First-principles data

tetragonal CaHfZrPd<sub>2</sub> (I4mm) was studied in DFT (r2SCAN), where its net magnetic moment equals 0.0 μB per atom.

Within PBE0@PBE, tetragonal AlB<sub>2</sub>N<sub>3</sub> (I-4m2) is found to have a calculated smallest direct gap of 5.671 eV.

hexagonal Mg<sub>2</sub>Cu<sub>3</sub>Si (P6<sub>3</sub>/mmc) was studied in DFT (r2SCAN), where its volume equals 14 Å³ per atom.

monoclinic mercury(II) metavanadate (HgV<sub>2</sub>O<sub>6</sub>) (C2/m) was studied in r²SCAN+rVV10, where its shear modulus equals 37 GPa and its Young's modulus equals 98 GPa.

Within hybrid DFT (HSE06), OsTeS (P213) is found to have a calculated band gap of 0.9 eV.

Within a calculation of effective masses (r²SCAN on HSE06's structure, without spin-orbit coupling), Mg2SiO4 (I4/mmm) is found to have a mean hole mass of 1.29 mₑ, a density-of-states mass of the electrons of 0.44 mₑ, an electron mass in the lightest direction of 0.42 mₑ, an electron mass in the heaviest direction of 0.52 mₑ, an electrons' distance to the next band at their edge of 3.13 eV and a density-of-states mass of the holes of 2.59 mₑ.

Heusler ScCu<sub>2</sub>Ga (Fm-3m) was studied in DFT (PBEsol) (remark: without LO-TO splitting), where its highest zone-center phonon frequency equals 263 cm⁻¹.

α-Ti (P63/mmc) (-1.2% biaxial strain in the (0001) plane) was studied in GFN1-xTB (tight binding), where its lowest optical phonon at the zone centre (negative if imaginary) equals 150.2 cm⁻¹.